Compound  Symmetry  System  Theory  Result
RbAgRuBr₆  C2  -  r2SCAN+rVV10  formation energy from the elements -0.70 eV/atom
C₂SO₄F₄  P2₁/c  -  a fit to the RPA's screening (on r2SCAN's bands)  inverse screening length 1.40 Å⁻¹
CaRhSi₂  Cmcm  -  r2SCAN  real part ε1 of the complex permittivity for 633 nm light -3.9; imaginary dielectric function ε2(633 nm) 10
Al₇BN₈  Cm  antisite B on the Al sublattice, Wyckoff position 2a (0.52, 0, 0.0)  HSE06  PL band width W(300 K) for electron capture by the +1 state 0.75 eV
LaCu₂GaP  I4mm  -  r2SCAN  magnitude of CQ(Cu) 8.71 MHz; position of the highest-frequency peak in the copper NQR spectrum 4.39 MHz; Vzz(Ga) 5.53 ×10²¹ V/m²; (Vxx − Vyy)/Vzz at the Ga site 0.00; magnitude of CQ(Ga) 22.9 MHz; position of the highest-frequency peak in the gallium NQR spectrum 11.4 MHz
Fe6Co3Ni  Amm2  -  PET-OMat-S (machine-learned potential)  Debye temperature from elastic constants 422.2 K
Sr₃Pt₃Ga₈  Immm  -  r2SCAN  mean Bader basin volume V_Bader of Sr 18.2 Å3; mean Bader basin volume V_Bader of Pt 25.0 Å3; mean Bader basin volume V_Bader of Ga 19.6 Å3
HfZr₄In  P4/mmm  -  LDA  cell volume per atom 21.4 Å³/atom
La₅Sn₃Se  P6₃/mcm  Sn-119 Mossbauer data  r2SCAN  Sn IS vs. CaSnO₃ or SnO₂ 1.90 mm/s; Sn quadrupole splitting -0.85 mm/s; Vzz(Sn) 10.3 ×10²¹ V/m²; (Vxx − Vyy)/Vzz at the Sn site 0.05
LaBiSb2  P4/mmm  -  r2SCAN+rVV10  magnitude of CQ(Bi) 375 MHz; position of the highest-frequency peak in the bismuth NQR spectrum 62.5 MHz; Vzz(Sb) 38.3 ×10²¹ V/m²; (Vxx − Vyy)/Vzz at the Sb site 0.23; magnitude of CQ(Sb) 503 MHz; position of the highest-frequency peak in the antimony NQR spectrum 149 MHz
Mg2ZrO4  C2/m  -  r2SCANh  total magnetic moment per atom 0.00 μB/atom
CsKAs₂P  Fmmm  -  r2SCAN+rVV10  electron m* (∥ c) 0.42 m_e; me* along a 0.68 m_e; me*[010] 0.92 m_e